We ran r2SCAN+U+rVV10 on K₂InVI₆ (R3, no. 146) and found that its quadrupole coupling size (V) is 0.087 MHz and its highest NQR line (V) is 0.017 MHz.
We ran r2SCAN+U+rVV10 on V₂O₃(OH)₂ (C2/m, no. 12) and found that its quadrupole coupling size (H) is 0.189 MHz and its highest NQR line (H) is 0.145 MHz.
When MnAu₈Al₂ (P1̄, no. 2) is calculated with r2SCAN, the quadrupole coupling size (Al) is 3.03 MHz and the highest NQR line (Al) is 0.832 MHz.
We ran r2SCAN+U on NiTiF6 (R-3) and found that its quadrupole coupling size (Ti) is 2.13 MHz, its highest NQR line (Ti) is 0.456 MHz, its field gradient Vzz (F) is 9.33 ×10²¹ V/m² and its field gradient's asymmetry (F) is 0.18.
When Cu3VSeS3 (R3m) is calculated with r2SCAN, the quadrupole coupling size (V) is 0.845 MHz, the highest NQR line (V) is 0.181 MHz, the field gradient Vzz (Se) is -2.34 ×10²¹ V/m², the field gradient's asymmetry (Se) is 0.00, the field gradient Vzz (S) is -2.35 ×10²¹ V/m² and the field gradient's asymmetry (S) is 0.05.
When EuGeRuO₆ (P312, no. 149) is calculated with r2SCAN, the quadrupole coupling size (Ru) is 20.0 MHz, the highest NQR line (Ru) is 5.77 MHz, the field gradient Vzz (O) is -5.79 ×10²¹ V/m², the field gradient's asymmetry (O) is 0.88, the quadrupole coupling size (O) is 3.58 MHz and the highest NQR line (O) is 0.967 MHz.
When La3BiNSe (P21/m) is calculated with r2SCAN+rVV10, the quadrupole coupling size (N) is 0.576 MHz, the highest NQR line (N) is 0.446 MHz, the field gradient Vzz (Se) is -1.01 ×10²¹ V/m² and the field gradient's asymmetry (Se) is 0.77.
When LuCrB₄ (Pbam, no. 55) is calculated with r2SCAN, the quadrupole coupling size (Cr) is 7.78 MHz and the highest NQR line (Cr) is 4.24 MHz.
We ran r2SCAN on CaLaPt₈B₂ (P6/mmm, no. 191) and found that its quadrupole coupling size (La) is 74.9 MHz, its highest NQR line (La) is 16.1 MHz and its field gradient's asymmetry (B) is 0.00.
We ran r2SCAN+U on LiMnP₃O₉ (P2₁2₁2₁, no. 19) and found that its quadrupole coupling size (Mn) is 6.26 MHz and its highest NQR line (Mn) is 1.88 MHz.
When MnGaRhO₆ (P4₂nm, no. 102) is calculated with r2SCAN+U, the quadrupole coupling size (Ga) is 9.93 MHz, the highest NQR line (Ga) is 5.15 MHz, the field gradient Vzz (Rh) is 14.9 ×10²¹ V/m² and the field gradient's asymmetry (Rh) is 0.03.
We ran r2SCAN on GeB₂S₄ (Cccm, no. 66) and found that its quadrupole coupling size (B) is 0.056 MHz and its highest NQR line (B) is 0.031 MHz.
We ran r2SCAN on Y₂Rh₅AgGe₂ (P4/mbm, no. 127) and found that its quadrupole coupling size (Ge) is 17.1 MHz and its highest NQR line (Ge) is 2.80 MHz.
We ran r2SCAN on SrMg₄Ga (Cmcm, no. 63) and found that its quadrupole coupling size (Ga) is 9.72 MHz and its highest NQR line (Ga) is 5.01 MHz.
When Li3AlAs2 (Ibam) is calculated with r2SCAN, the quadrupole coupling size (As) is 55.9 MHz and the highest NQR line (As) is 28.0 MHz.
When Sr₂Co₂Ge₂N (C2/m, no. 12) is calculated with r2SCAN, the quadrupole coupling size (Co) is 36.7 MHz, the highest NQR line (Co) is 7.04 MHz, the field gradient Vzz (Ge) is 8.40 ×10²¹ V/m², the field gradient's asymmetry (Ge) is 0.19, the quadrupole coupling size (Ge) is 39.8 MHz and the highest NQR line (Ge) is 6.62 MHz.
We ran r2SCAN on ZrPd₇As₂ (I4/mmm, no. 139) and found that its quadrupole coupling size (As) is 28.6 MHz and its highest NQR line (As) is 14.3 MHz.
When Pd₈Ga₂Al (C2/m, no. 12) is calculated with r2SCAN, the quadrupole coupling size (Al) is 5.55 MHz and the highest NQR line (Al) is 1.66 MHz.
When La₂Ni₃Ga₄Al (P4̄m2, no. 115) is calculated with r2SCAN, the quadrupole coupling size (Al) is 4.67 MHz and the highest NQR line (Al) is 1.40 MHz.
When BaScPuO₆ (P3̄1c, no. 163) is calculated with r2SCAN+U, the quadrupole coupling size (Sc) is 7.93 MHz, the highest NQR line (Sc) is 1.70 MHz, the field gradient Vzz (O) is 4.80 ×10²¹ V/m², the field gradient's asymmetry (O) is 0.02, the quadrupole coupling size (O) is 2.97 MHz and the highest NQR line (O) is 0.891 MHz.
We ran r2SCAN+rVV10 on KScIn2Cl6 (R-3) and found that its quadrupole coupling size (Sc) is 1.49 MHz, its highest NQR line (Sc) is 0.320 MHz, its field gradient Vzz (In) is -2.56 ×10²¹ V/m², its field gradient's asymmetry (In) is 0.00, its quadrupole coupling size (In) is 47.8 MHz and its highest NQR line (In) is 7.97 MHz.
When Gd₃IrGa₂AlGe₂ (Amm2, no. 38) is calculated with r2SCAN, the quadrupole coupling size (Al) is 12.7 MHz, the highest NQR line (Al) is 3.75 MHz, the field gradient Vzz (Ge) is -11.9 ×10²¹ V/m², the field gradient's asymmetry (Ge) is 0.26, the quadrupole coupling size (Ge) is 56.3 MHz and the highest NQR line (Ge) is 9.34 MHz.
When Sc₅Bi₂Sb₂ (Cmce, no. 64) is calculated with r2SCAN, the quadrupole coupling size (Sb) is 62.2 MHz and the highest NQR line (Sb) is 18.6 MHz.
When LaEuAu₂ (P2₁/m, no. 11) is calculated with r2SCAN, the quadrupole coupling size (Eu) is 161 MHz and the highest NQR line (Eu) is 44.4 MHz.